Pd12Mg3Sb [#123]; DFT-r2SCAN; interband contribution to ε_2 at 0.5 eV: 103; interband contribution to ε_2 at 0.75 eV: 60; interband contribution to ε_2 at 1 eV: 45; interband contribution to ε_2 at 1.25 eV: 33; interband contribution to ε_2 at 1.5 eV: 26; interband contribution to ε_2 at 2 eV: 21
Sr2ZnBiAs [P21/m]; DFT-HSE06; computed smallest valence-to-conduction band separation at the same k-point: 0.65 eV; computed SOC-corrected band gap: 0.47 eV; computed lowest direct bandgap including spin-orbit interaction: 0.47 eV
I41/amd YVO4(100) on Fm-3m PbS(111); r2SCAN+rVV10 with HSE06 band edges; valence band offset E_v(YVO4) − E_v(PbS): -4.20 eV
Pt8V [#139]; DFT-r2SCAN; optical dielectric constant (real part, 633 nm): -27; ε_2 at 633 nm: 32
PdRaPoO6 [#149]; r2SCAN shifted to the HSE06 gap; long-wavelength limit of the optical refractive index n_∞: 2.19; optical dielectric constant: 4.81; refractive index at 589 nm: 2.31; long-wavelength birefringence: 0.161; optical birefringence at 589 nm: 0.201; V-number: 12
KV2(PO4)3 [Cc]; r2SCAN+U; effective density of states for holes at T = 300 K: 6.7e+20 cm⁻³; ΔE to next VB (same spin): 0.00 eV; magnitude of the VBM offset between spin channels: 0.85 eV
AgC3O4N [#61]; DFT-r2SCAN; energy above the hull (EAH): 613 meV atom⁻¹; atomisation energy per atom: 4.95 eV per atom; crystallographic density D_x: 3.63 g/cm³
Zr4C2SbTe [#187]; DFT-r2SCAN; interband contribution to ε_2 at 0.5 eV: 43; interband contribution to ε_2 at 0.75 eV: 45; interband contribution to ε_2 at 1 eV: 33; interband contribution to ε_2 at 1.25 eV: 26; interband contribution to ε_2 at 1.5 eV: 23; interband contribution to ε_2 at 2 eV: 13
NiY4S3 [#166], spin-orbit: if heavy; isotropic Eliashberg theory in r2SCAN; T_c from the isotropic Eliashberg equations using r2SCAN with any SOC correction applied: 3.6 K
CdGa4Sb4Se [R3m], at 600 K; r2SCAN+rVV10; cutoff frequency for 50% of the phonon heat transport in 100 nm grains: 56 cm^-1; cutoff frequency for 90% of the phonon heat transport in 100 nm grains: 104 cm^-1
CrBaN3 [#11]; DFT-r2SCAN; elastic constant C44: 40.3 GPa; elastic constant C55: 36.2 GPa; elastic constant C66: 40.4 GPa; elastic constant C15: 16.9 GPa; elastic constant C25: 1.1 GPa; elastic constant C35: 4.7 GPa
Sr2Ni2Ag [Immm]; DFT-r2SCAN; elastic constant C44: 21.7 GPa; elastic constant C55: 21.7 GPa; elastic constant C66: 37.5 GPa
calcium acetylide [#166]; DFT-HSE06; computed energy gap: 4.07 eV
LaNi9Zn2 [P4/mbm]; DFT-r2SCAN; La-5d N(E_F) per eV per La atom: 0.34; La-4f N(E_F) per eV per La atom: 0.060; Ni-3d N(E_F) per eV per Ni atom: 0.95; Zn-3d N(E_F) per eV per Zn atom: 0.009
LaMgAl [P-62m]; DFT-r2SCAN; electric field gradient (EFG) V_zz at lanthanum nuclei: 10.0 ×10²¹ V/m²; (V_xx − V_yy)/V_zz at the La site: 0.69; La NQCC (absolute value): 49.8 MHz; maximum lanthanum nuclear quadrupole resonance (NQR) frequency: 10.1 MHz; electric field gradient (EFG) V_zz at magnesium nuclei: -0.33 ×10²¹ V/m²; (V_xx − V_yy)/V_zz at the Mg site: 0.40
L-Mg2NF, electron carriers; r2SCAN + SOC; Seebeck coefficient at 900 K and a carrier concentration of 1e+18 cm⁻³: -488 uV/K; Seebeck coefficient at 900 K and a carrier concentration of 1e+19 cm⁻³: -292 uV/K; Seebeck coefficient at 900 K and a carrier concentration of 1e+20 cm⁻³: -121 uV/K
WMo4 [C2/m]; DFT-r2SCAN; elastic constant C44: 143 GPa; elastic constant C55: 153 GPa; elastic constant C66: 139 GPa; elastic constant C15: 16.1 GPa; elastic constant C25: -27.2 GPa; elastic constant C35: 11.6 GPa
VCu5Zn4 [P4/mmm]; DFT-r2SCAN; logarithmic volume derivative of the magnetic moment: 1.85; inverse volume compressibility: 135 GPa
Pa2CsBr8 [#2]; r2SCAN+rVV10; local magnetic moment on Pa: 1.19 Bohr magnetons
Al4ZnIr3La2 [#115]; DFT-r2SCAN; computed SOC-corrected band gap: 0.00 eV
Sn2Hf5B8 [#164]; DFT-r2SCAN; magnetic moment per atom: 0.00 μB/atom
MgPbAsO4F [#15]; DFT-HSE06; average Pb-site bond length (7 nearest neighbors): 2.614 Å
SnBeAsP [#9], free holes; r2SCAN + SOC (remark: The undoped crystal's own electrons and holes change the coefficient by 10 μV/K or more up to 10¹⁸ per cm³ at 900 K, and the second set's often at heavier doping and lower temperature too. Those values hang on the gap, and on giving electrons and holes the same relaxation time. r2SCAN usually makes a gap too narrow. HSE06 gives these bands a gap of 1.34 eV); peak thermoelectric power factor per relaxation time at 300 K: 7.5 ×10¹⁰ W/(m K² s); peak thermoelectric power factor per relaxation time at 600 K: 28 ×10¹⁰ W/(m K² s); peak thermoelectric power factor per relaxation time at 900 K: 56 ×10¹⁰ W/(m K² s)
Pd2Ir2Co [#139]; DFT-r2SCAN (remark: doubtful: two programs disagree under PBEsol); density of states within about 0.2 eV of the Fermi energy: 1.259 states/eV per atom